MgMnTe₂ in P-4m2, no. 115 by r2SCAN+rVV10 and PBEsol+U => static permittivity 8.3
Y6MoO12 in R-3 by PBEsol (remark: doubtful) => mean electron mass 3.36 electron masses
BaPd₄Sn₂ in I4/mcm, no. 140 by r²SCAN => mean Bader basin volume (Ba) 25.8 Å³, mean Bader basin volume (Pd) 19.5 Å³, mean Bader basin volume (Sn) 21.4 Å³
MnRuIrSi in F-43m, no. 216 by r²SCAN => elastic constant (C11) 414 GPa, elastic constant (C12) 185 GPa, elastic constant (C44) 126 GPa
BaLu2O4 in Fd-3m by r2SCAN + spin-orbit coupling => valence spin splitting 0.00 meV, valence spin splitting coefficient α 0.00 eV Å, conduction spin splitting 0.00 meV, conduction spin splitting coefficient α 0.00 eV Å
Ho5Au2Sb in I4/mcm by r²SCAN => colour CIELAB (L*) 74, colour CIELAB (a*) 3, colour CIELAB (b*) 7, colour CIELAB (C*) 8
nickel cyanamide in P6₃/mmc, no. 194 by r²SCAN => mean electron mass 1.50 electron masses
WIr3Ni4 in I4/mmm by MACE-MPA-0 (machine-learned potential) => lowest optical phonon at the zone centre (negative if imaginary) 84.01 cm⁻¹